Within DD-RSH-CAM, Li_Zn in ordered Cd0.8Zn0.2Te in R3m (remark: further charges may be stable) is found to have a transition level ε(-1/+1) measured from the VBM of 0.11 eV and a transition level ε(-1/+1) measured down from the CBM of 1.87 eV. Al_Mg in copper magnesium vanadium oxide (CuMgVO4) in Cmcm was studied in r2SCAN with HSE06 band edges (remark: further charges may be stable), where its transition level ε(0/+1) measured from the VBM equals 1.95 eV and its donor ionization energy (0/+1) equals 0.69 eV. V_N in C9H5N3 in P2_1/c (reduced coordinates (0.38, 0.04, 0.66), position 4e) was studied in r2SCAN+rVV10 with HSE06 band edges, where its transition level ε(0/+1) measured from the VBM equals 0.03 eV, its donor ionization energy (0/+1) equals 3.10 eV, its acceptor ionization energy (-1/0) equals 2.14 eV and its transition level ε(-1/0) measured down from the CBM equals 0.98 eV. As vacancy in BaMg5As4 in P-3m1 (site 2d at 1/3 2/3 0.39) was studied in r2SCAN with HSE06 band edges (remark: further charges may be stable), where its transition level ε(+2/+3) measured from the VBM equals 0.03 eV, its transition level ε(+2/+3) measured down from the CBM equals 1.35 eV, its transition level ε(+1/+2) measured from the VBM equals 0.32 eV, its transition level ε(+1/+2) measured down from the CBM equals 1.06 eV, its transition level ε(0/+1) measured from the VBM equals 1.37 eV and its donor ionization energy (0/+1) equals 0.02 eV. V_Al in spodumene (AlLiO6Si2) was studied in hybrid DFT (HSE06), where its transition level ε(-3/-2) measured from the VBM equals 2.61 eV and its transition level ε(-3/-2) measured down from the CBM equals 4.93 eV. Ca_Y in orthorhombic F3Y in Pnma was studied in hybrid DFT (HSE06) (remark: further charges may be stable), where its acceptor ionization energy (-1/0) equals 1.03 eV and its transition level ε(-1/0) measured down from the CBM equals 9.21 eV. Within hybrid DFT (HSE06), Ru_La in a-O-La (40 at.% La, balance O) (avg. over sites) (remark: this method failed its lab check; a learned potential made the glass) is found to have an acceptor ionization energy (-1/0) of 2.97 eV and a transition level ε(-1/0) measured down from the CBM of 1.81 eV. Within hybrid DFT (HSE06), Cu_i in monoclinic O3W in P2_1/c is found to have a transition level ε(+2/+3) measured from the VBM of 0.43 eV, a transition level ε(+2/+3) measured down from the CBM of 2.47 eV, a transition level ε(+1/+2) measured from the VBM of 2.45 eV, a transition level ε(+1/+2) measured down from the CBM of 0.45 eV, a transition level ε(0/+1) measured from the VBM of 2.90 eV and a donor ionization energy (0/+1) of 0.00 eV. O vacancy in MgZn3O4 in Cm (site 2a at 0.31 0 0.3) was studied in hybrid DFT (HSE06) (remark: further charges may be stable), where its transition level ε(0/+2) measured from the VBM equals 1.74 eV and its transition level ε(0/+2) measured down from the CBM equals 1.34 eV. Within r2SCAN with HSE06 band edges, In_Ge in pyrochlore Ge2In2O7 (remark: further charges may be stable) is found to have a transition level ε(0/+1) measured from the VBM of 1.09 eV, a donor ionization energy (0/+1) of 2.00 eV, an acceptor ionization energy (-1/0) of 1.16 eV and a transition level ε(-1/0) measured down from the CBM of 1.93 eV. Within r2SCAN with HSE06 band edges, v_Mg in ordered Mg0.25Zn0.75S in I-42m (remark: further charges may be stable) is found to have a transition level ε(+2/+3) measured from the VBM of 0.10 eV, a transition level ε(+2/+3) measured down from the CBM of 3.52 eV, a transition level ε(-2/-1) measured from the VBM of 1.58 eV and a transition level ε(-2/-1) measured down from the CBM of 2.03 eV. V_Cu in erbium copper tin sulfide (Er3CuSnS7) in P6_3 was studied in r2SCAN with HSE06 band edges (remark: 4f levels left out), where its transition level ε(-1/+1) measured from the VBM equals 0.41 eV and its transition level ε(-1/+1) measured down from the CBM equals 2.08 eV.